* Ca$_{4}$PoTe$_{3}$ (Pm-3m): DFT (PBEsol) volume of the unit cell (Z = 1) 254.7 Å³